DFT results

* Sr4PbCl10 (I4/m): HSE06 computed direct band gap 5.86 eV, computed electronic band gap E_g with SOC included 4.73 eV, computed minimum direct band gap with spin-orbit coupling 4.91 eV